DFT results

## Sr<sub>4</sub>S<sub>3</sub> (space group No. 166)
r²SCAN+rVV10 results
energy above the hull (EAH): 44 meV/atom
cohesion energy: 4.52 eV per atom
mass density: 3.39 g/cm³